Simulation summary

HSE06 predicts that tetragonal Sc3Pd2Hg [P4/mmm, no. 123] has a volume of the conventional unit cell (Z = 1) of 114.9 Å³.
PBEsol gives cubic MnFeTi4O8 [F-43m, no. 216] a volume of the conventional unit cell (Z = 4) of 599.7 Å³.
MACE-MPA-0 (machine-learned potential) gives rhombohedral K4SeTe [R-3m, no. 166] a volume of the conventional unit cell (hexagonal axes) of 764.4 Å³, a number of formula units Z of 3 and a volume per atom of 42.46 Å³.
PBEsol predicts that tetragonal TiGe [I-4m2, no. 119] has a volume of the conventional unit cell of 66.20 Å³ and a number of atoms in the cell of 4.
PBE predicts that In2GaAlN4 [I-42m] has a volume of the conventional unit cell of 214.8 Å³ and a number of formula units Z of 2.
LDA predicts that tetragonal SnGeS2 [P4mm, no. 99] has a volume of the conventional unit cell of 86.04 Å³, a number of formula units Z of 1 and a volume per atom of 21.51 Å³.
PET-OMat-S (machine-learned potential) gives cubic WGe [P213, no. 198] a volume of the conventional unit cell (Z = 4) of 125.5 Å³.
r2SCAN+rVV10 gives LiScNiSn [F-43m] a volume of the conventional unit cell (16 atoms) of 246.2 Å³.